First-principles data

In$_{7}$As$_{3}$Bi$_{4}$ in R3m, rhombohedral was studied in PET-OMAD-S (machine-learned potential), where its volume of the unit cell (hexagonal axes) equals 1409 Å³ and its number of atoms in the cell equals 42. Within MACE-MPA-0 (machine-learned potential), BaPbHf$_{2}$O$_{6}$ in P4/mmm, tetragonal is found to have a unit cell volume of 146.3 Å³ and a number of formula units Z of 1. Within DFT-r2SCAN, SrYPt$_{2}$As$_{2}$ in P6$_{3}$/mmc, hexagonal is found to have a unit cell volume of 264.0 Å³ and a number of atoms in the cell of 12. ZnO in P3m1 was studied in DFT-PBEsol, where its conventional cell volume (Z = 5) equals 118.5 Å³. Ti$_{3}$B$_{4}$ in Immm, orthorhombic was studied in DFT-PBEsol, where its unit cell volume equals 133.2 Å³ and its number of formula units Z equals 2. Within vdW-DF-cx, C-type lutetia is found to have a unit cell volume of 1101 Å³ and a number of formula units Z of 16. Pb$_{3}$HgSe$_{4}$ in P4/mmm, tetragonal was studied in GFN1-xTB (tight binding), where its cell volume equals 203.5 Å³, its number of formula units Z equals 1 and its volume per atom equals 25.44 Å³. HfTiNbCu in P4mm, tetragonal was studied in mBEEF, where its volume of the conventional unit cell (4 atoms) equals 66.63 Å³. Mg$_{3}$SeTe$_{2}$ in Imm2, orthorhombic was studied in CHGNet 0.3.0 (machine-learned potential), where its unit cell volume (Z = 2) equals 383.0 Å³. Within DFT (LDA), CoAuCuIn in F$\bar{4}$3m, cubic is found to have a unit-cell volume (Z = 4) of 223.2 Å³. Within MACE-MPA-0 (machine-learned potential), barium antimonate (BaSb$_{2}$O$_{6}$) in P$\bar{3}$1m, trigonal is found to have a unit cell volume (9 atoms) of 148.0 Å³. VSe$_{5}$ in Cmcm, orthorhombic was studied in r2SCAN+D4, where its conventional cell volume equals 577.7 Å³, its number of formula units Z equals 4 and its volume per atom equals 24.07 Å³. ordered Ga$_{0.5}$Al$_{0.5}$P in R3m, rhombohedral was studied in DFT-PBEsol, where its unit cell volume (hexagonal axes, 12 atoms) equals 247.0 Å³ and its volume per atom equals 20.58 Å³. ordered ZnSn$_{0.5}$Ge$_{0.5}$N$_{2}$ in P$\bar{4}$2m, tetragonal was studied in DFT-r2SCAN, where its unit-cell volume equals 98.64 Å³ and its number of atoms in the cell equals 8. Ba$_{2}$ZnIn in Fm$\bar{3}$m, cubic was studied in DFT-r2SCAN, where its unit-cell volume equals 587.7 Å³ and its number of formula units Z equals 4. Within r2SCAN+rVV10, C$_{6}$H$_{3}$Cl$_{3}$ in C2/c, monoclinic is found to have a volume of the conventional unit cell (Z = 4) of 682.0 Å³. HgIn$_{4}$S$_{6}$ in C2/m, monoclinic was studied in r2SCAN+rVV10, where its volume of the conventional unit cell equals 482.0 Å³ and its number of atoms in the cell equals 22. ordered Cd$_{0.25}$Zn$_{0.75}$S in I$\bar{4}$2m, tetragonal was studied in SOGGA, where its unit cell volume equals 324.5 Å³ and its number of atoms in the cell equals 16. Fe2Ga in P-3m1 was studied in DFT-r2SCAN, where its volume of the conventional unit cell equals 37.14 Å³, its number of formula units Z equals 1 and its volume per atom equals 12.38 Å³. Ca$_{2}$Zn$_{2}$GeN$_{4}$ in R$\bar{3}$m, rhombohedral was studied in DFT-r2SCAN, where its volume of the conventional unit cell (hexagonal axes, 27 atoms) equals 320.5 Å³. NbMoSi$_{2}$ in Imm2, orthorhombic was studied in AM05, where its conventional cell volume (Z = 2) equals 124.9 Å³. Zr$_{2}$Pd$_{5}$Pt in Pbam, orthorhombic was studied in DFT-r2SCAN, where its unit cell volume (Z = 2) equals 256.5 Å³ and its volume per atom equals 16.03 Å³. Nb$_{3}$MoO$_{6}$ in R3, rhombohedral was studied in PET-OMat-S (machine-learned potential), where its unit cell volume (hexagonal axes, 30 atoms) equals 356.4 Å³. TiIrGe in P$\bar{6}$2m, hexagonal was studied in DFT-PBEsol, where its unit-cell volume (9 atoms) equals 135.3 Å³.